| Crystal | Symmetry | Theory | Remark | Onset of direct absorption at 1 per μm [eV] | Computed onset above band gap [eV] | Onset of direct absorption at 10 per μm [eV] | Direct absorption at 589 nm [per μm] | Efficiency of an ideal solar cell 0.5 μm thick by direct absorption [%] |
|---|---|---|---|---|---|---|---|---|
| C$_{11}$H$_{18}$N$_4$O$_2$S$_2$ | P$\bar{1}$ | r²SCAN+rVV10 shifted to the HSE06 gap | - | 3.55 | 0.04 | 3.64 | 0.00 | 1.1 |
| MoLa$_6$O$_{12}$ | R$\bar{3}$ | r²SCAN shifted to the HSE06 gap | - | 3.77 | 0.05 | 4.02 | 0.00 | 0.3 |
| C$_{14}$H$_{13}$F$_2$N$_3$O$_2$S | P$\bar{1}$ | r²SCAN+rVV10 shifted to the HSE06 gap | - | 2.90 | 0.05 | 2.95 | 0.00 | 3.7 |
| NaLi2VF6 | R3 | r²SCAN+U shifted to the HSE06 gap | - | 7.24 | 3.49 | 7.55 | 0.00 | 0.1 |
| Bi$_3$SCl$_7$ | P3m1 | r²SCAN shifted to the HSE06 gap + SOC | - | 2.88 | 0.27 | 3.04 | 0.00 | 5.4 |
| Li2GaAlS4 | I-4 | r²SCAN shifted to the HSE06 gap | - | 4.76 | 0.19 | 5.04 | 0.00 | 0.0 |
| AgTl$_3$F$_6$ | C2/m | r²SCAN shifted to the HSE06 gap | - | 3.57 | 0.06 | 3.73 | 0.00 | 1.0 |
| Ac$_2$PrRb$_3$S$_6$ | C2/m | r²SCAN+rVV10 shifted to the HSE06 gap | 4f levels left out | 3.68 | 0.18 | 3.84 | 0.00 | 0.7 |
| Na2BiGaBr6 | R3 | r²SCAN+rVV10 shifted to the HSE06 gap | - | 2.82 | 0.06 | 3.17 | 0.00 | 6.6 |
| C$_8$H$_{12}$N$_2$O$_3$ | P$\bar{1}$ | r²SCAN+rVV10 shifted to the HSE06 gap | - | 4.23 | 0.12 | 4.24 | 0.00 | 0.0 |
| silver hexafluoroarsenate | P$\bar{3}$1c | r²SCAN shifted to the HSE06 gap | - | 4.90 | 0.45 | 6.10 | 0.00 | 0.0 |
| AcHoO$_3$ | Pnma | r²SCAN shifted to the HSE06 gap | 4f levels left out | 5.99 | 0.17 | 6.60 | 0.00 | 0.0 |